compound & space group & case & functional & remark & result \\
\hline
Al$_5$Mn$_8$V$_{11}$ & No. 123 & - & r2SCAN+DMFT at 600 K with a fixed double counting & - & percentage of magnetic-ion-derived states at the poorer edge of the DMFT gap E$_g$, reported as 0 if E$_g$ is zero or set by a wide band 0.00 %; electronic heat capacity coefficient by DMFT 149 mJ/(mol K²) \\
W$_5$NbTa$_2$ & No. 139 & - & r2SCAN & - & E$_{hull}$ 14 meV atom⁻¹; cohesive energy (E$_{coh}$) 7.86 eV per atom; Fermi-level density of states 0.41 per eV per atom; γ$_{band}$ 7.68 mJ/(mol K²); volumetric mass density 17.25 g/cm^3; E$_{form}$ (SOC) -0.086 eV per atom \\
AlLa$_2$ & No. 62 & - & r2SCAN & - & E$_{hull}$ 16 meV atom⁻¹; cohesive energy (E$_{coh}$) 4.13 eV per atom; Fermi-level density of states 0.76 per eV per atom; γ$_{band}$ 5.34 mJ/(mol K²); volumetric mass density 5.48 g/cm^3 \\
In$_2$Rh$_3$Ti$_2$ & No. 166 & - & r2SCAN & - & E$_{hull}$ 0.0 meV atom⁻¹; cohesive energy (E$_{coh}$) 5.09 eV per atom; Fermi-level density of states 0.37 per eV per atom; γ$_{band}$ 6.09 mJ/(mol K²); volumetric mass density 8.80 g/cm^3 \\
Pb$_2$VTiS$_8$ & No. 164 & constrained to the TiVSn$_2$S$_8$ lattice & PBEsol+DMFT & - & linear specific heat coefficient γ 44.41 mJ/(mol K²) \\
BiMg$_2$CaAs & No. 156 & - & r2SCAN & - & 298.15 K entropy 175.10 J/(mol K) \\
Mg6Ni2Ag & Immm & - & r2SCAN & - & E$_{hull}$ 23 meV atom⁻¹; cohesive energy (E$_{coh}$) 2.61 eV per atom; Fermi-level density of states 0.41 per eV per atom; γ$_{band}$ 8.64 mJ/(mol K²); volumetric mass density 3.82 g/cm^3 \\
Ti$_2$FeTe$_4$ & No. 12 & constrained to the FeCr$_2$Te$_4$ lattice & PBEsol+DMFT & - & linear specific heat coefficient γ 27.076 mJ/(mol K²) \\
Hf2Ir2Co2GaAl & P-4m2 & -0.8% biaxial strain in the (001) plane & PBEsol+DMFT & - & linear specific heat coefficient γ 37.576 mJ/(mol K²) \\
Fe$_2$V$_4$Si$_5$ & No. 72 & - & r2SCAN & - & vibrational entropy at 50 K 7 J/(mol K); vibrational entropy at 100 K 45 J/(mol K); vibrational entropy at 200 K 147 J/(mol K); vibrational entropy at 298 K 233 J/(mol K); vibrational entropy at 600 K 409 J/(mol K); vibrational entropy at 1000 K 546 J/(mol K) \\
amorphous Co75B25 & - & - & r2SCAN & a learned potential made the glass & phonon entropy S$_{ph}$ (T = 300 K) 2.85 k_B per atom; ZPVE 51.9 meV atom⁻¹ \\
RuCrV$_6$ & No. 65 & - & r2SCAN & - & E$_{hull}$ 26 meV atom⁻¹; cohesive energy (E$_{coh}$) 4.89 eV per atom; Fermi-level density of states 1.10 per eV per atom; γ$_{band}$ 20.64 mJ/(mol K²); volumetric mass density 7.38 g/cm^3 \\